| crystal | space group | case | functional | remark | result |
|---|---|---|---|---|---|
| amorphous O-Ga (40 at.% Ga, balance O) | - | V_O center, mean over sites | HSE06 | this method failed its lab check; a learned potential made the glass | transition level ε(2+/+) measured from the VBM 3.61 eV; transition level ε(2+/+) measured down from the CBM 0.14 eV; transition level ε(+/0) measured from the VBM 2.46 eV; transition level ε(+/0) measured down from the CBM 1.29 eV; transition level ε(2+/0) measured from the VBM 3.04 eV; transition level ε(2+/0) measured down from the CBM 0.71 eV |
| K2PbO6H6 | R-3 | V_O center | DD-RSH-CAM | further charges may be stable | transition level ε(2+/+) measured from the VBM 3.85 eV; transition level ε(2+/+) measured down from the CBM 2.12 eV; transition level ε(+/0) measured from the VBM 4.78 eV; transition level ε(+/0) measured down from the CBM 1.19 eV |
| α-quartz SiO2 | - | Hf_Si–N_O pair | HSE06 | - | transition level ε(2+/+) measured from the VBM 1.40 eV; transition level ε(2+/+) measured down from the CBM 6.38 eV; transition level ε(+/0) measured from the VBM 1.74 eV; transition level ε(+/0) measured down from the CBM 6.04 eV; transition level ε(0/−) measured from the VBM 3.71 eV; transition level ε(0/−) measured down from the CBM 4.07 eV |
| chalcopyrite SnZnN2 | - | N_i center | HSE06 | further charges may be stable | transition level ε(2+/+) measured from the VBM 0.66 eV; transition level ε(2+/+) measured down from the CBM 0.51 eV |
| beta-Si3N4 | - | B_Si–B_Si pair | r²SCAN | - | transition level ε(−/2−) measured from the VBM 1.37 eV |
| 4H-SiC | P63mc | Mg on Si's site next to Ti on Si's site | r²SCAN | - | transition level ε(+/0) measured from the VBM -0.13 eV; transition level ε(0/−) measured from the VBM 0.37 eV; transition level ε(−/2−) measured from the VBM 0.82 eV |
| chalcopyrite SnCdAs2 | - | As_i center | HSE06 | - | transition level ε(+/0) measured from the VBM 0.28 eV; transition level ε(+/0) measured down from the CBM 0.00 eV |
| Zr3La4O12 | P1 | Nb_Zr center, site 1a at 0.72 0.41 0.88 | HSE06 | - | transition level ε(2−/3−) measured from the VBM 5.13 eV |
| DyCsS4 | P4/nbm | V_S center | r2SCAN+rVV10 with HSE06 band edges | 4f levels left out | transition level ε(0/−) measured from the VBM 1.54 eV; transition level ε(0/−) measured down from the CBM 0.45 eV; transition level ε(−/2−) measured from the VBM 1.58 eV; transition level ε(−/2−) measured down from the CBM 0.42 eV |
| BiZnSr2P | P2_1/m | V_Zn center | HSE06 | further charges may be stable | transition level ε(0/2−) measured from the VBM 0.28 eV; transition level ε(0/2−) measured down from the CBM 0.55 eV |
| ordered Mg0.5Hg0.25Zn0.25S | I-42m | V_Zn center | DD-RSH-CAM | further charges may be stable | transition level ε(4+/2+) measured from the VBM 0.57 eV; transition level ε(4+/2+) measured down from the CBM 2.95 eV; transition level ε(2+/0) measured from the VBM 1.39 eV; transition level ε(2+/0) measured down from the CBM 2.13 eV; transition level ε(0/2−) measured from the VBM 1.94 eV; transition level ε(0/2−) measured down from the CBM 1.58 eV |
| NbCsB2O6 | Pmn2_1 | V_O center, site 2a at 0 0.94 0.39 | HSE06 | further charges may be stable | transition level ε(2+/+) measured from the VBM 3.73 eV; transition level ε(2+/+) measured down from the CBM 1.08 eV |